First-principles data

[r2SCAN+rVV10] monolayer SnSe on TaSe2: unrelaxed work of adhesion = 0.417 J/m^2, vertical distance between the monolayer and the surface = 3.102 Å, WF of the contact = 5.591 eV, vacuum level with the sheet relative to that without it = -0.710 eV
[r2SCAN+rVV10] WSe2 monolayer contacted by Mo (111): unrelaxed work of adhesion = 1.29 J/m^2, vertical distance between the monolayer and the surface = 2.18 Å, WF of the contact = 4.03 eV, vacuum level with the sheet relative to that without it = 0.162 eV
[r2SCAN+rVV10] MoSi2N4 monolayer contacted by 1T-TaSe2: unrelaxed work of adhesion = 0.306 J/m^2, vertical distance between the monolayer and the surface = 3.359 Å, WF of the contact = 4.823 eV